{"compound": "GaSb3S3Te3", "space_group": "Pm", "method": "r2SCAN+D3(BJ)", "d_min(Te–first shell) [Å]": 2.675, "first-shell Te bond distance (max.) [Å]": 3.466}